Simulation summary

cubic Ge3Np [Pm-3m, #221] | r²SCAN | cohesive energy per atom: 4.35 eV/atom | crystal density: 9.82 g/cm³ | formation energy with SOC: -0.330 eV/atom